compound  space group  method  result
BeP2O6  P21/c, #14  DFT-r2SCAN  nearest neighbours (P–O) 1.48 Å; nearest neighbours (Be–O) 1.61 Å
LaSbTe  I4/mmm  r2SCAN+rVV10  nearest neighbours (Sb–Sb) 3.10 Å; nearest neighbours (La–Te) 3.24 Å